DFT results

r²SCAN+U run on Fe1.75Ga0.25O3 [R-3c], random alloy finished: energy of formation = -1.75 eV/atom